compound	space group	method	first-neighbor distance r(Mg–In) [Å]	first-neighbor distance r(Ca–In) [Å]
CaMg₂In	Pmmn	DFT-r2SCAN	3.03	3.32